DFT results

We ran r²SCAN on Mg2MoO4(SeO3) (P21) (at 600 K) and found that its lattice thermal conductivity is 1.3 W/(m K), its isotopically pure lattice thermal conductivity is 1.3 W/(m K), its lattice thermal conductivity in 100 nm grains is 1.2 W/(m K), its lattice thermal diffusivity is 0.48 mm²/s, its isochoric heat capacity is 2.72 MJ/(m³ K) and its heat capacity weighted anharmonic linewidth percent of frequency is 7.4. We ran r²SCAN+U on Ni2 O5 Sr3 (Immm, No. 71) (at a temperature of 600 K) and found that its lattice thermal conductivity is 3.4 W/(m K), its isotopically pure lattice thermal conductivity is 3.4 W/(m K), its lattice thermal conductivity in 100 nm grains is 2.7 W/(m K), its lattice thermal diffusivity is 1.2 mm²/s, its isochoric heat capacity is 2.91 MJ/(m³ K) and its heat capacity weighted anharmonic linewidth percent of frequency is 6.2. We ran r²SCAN+U+rVV10 on NiAl2Cl8 (nickel(II) tetrachloroaluminate) (C2/c, No. 15) (at a temperature of 300 K) and found that its lattice thermal conductivity (a) is 1.0 W/(m K), its lattice thermal conductivity (b) is 0.54 W/(m K) and its lattice thermal conductivity (c) is 1.8 W/(m K). We ran r²SCAN+rVV10 on Ba5 Sr1 Te6 (C2/m, No. 12) (at a temperature of 300 K) and found that its lattice thermal conductivity (a) is 6.1 W/(m K), its lattice thermal conductivity (b) is 5.5 W/(m K) and its lattice thermal conductivity (c) is 6.0 W/(m K). We ran r²SCAN on Ca3 La1 P3 (P213, No. 198) (at a temperature of 600 K) and found that its lattice thermal conductivity is 1.2 W/(m K), its isotopically pure lattice thermal conductivity is 1.2 W/(m K), its lattice thermal conductivity in 100 nm grains is 1.1 W/(m K), its lattice thermal diffusivity is 0.71 mm²/s, its isochoric heat capacity is 1.65 MJ/(m³ K) and its heat capacity weighted anharmonic linewidth percent of frequency is 3.7. We ran r²SCAN on Ag1 P1 S2 (R-3, No. 148) (at a temperature of 300 K) and found that its lattice thermal conductivity (a) is 0.98 W/(m K), its lattice thermal conductivity (b) is 0.98 W/(m K) and its lattice thermal conductivity (c) is 0.59 W/(m K). We ran r²SCAN on La3 N2 Sb1 (Pmmn, No. 59) (at a temperature of 300 K) and found that its lattice thermal conductivity is 3.3 W/(m K), its isotopically pure lattice thermal conductivity is 3.3 W/(m K), its lattice thermal conductivity in 100 nm grains is 2.7 W/(m K), its lattice thermal diffusivity is 2.1 mm²/s, its isochoric heat capacity is 1.53 MJ/(m³ K) and its heat capacity weighted anharmonic linewidth percent of frequency is 2.0. We ran r²SCAN on Ba1 Ca1 F10 Sc2 (I4/mmm, No. 139) (at a temperature of 300 K) and found that its lattice thermal conductivity is 2.1 W/(m K), its isotopically pure lattice thermal conductivity is 2.1 W/(m K), its lattice thermal conductivity in 100 nm grains is 1.8 W/(m K), its lattice thermal diffusivity is 0.74 mm²/s, its isochoric heat capacity is 2.85 MJ/(m³ K) and its heat capacity weighted anharmonic linewidth percent of frequency is 3.5.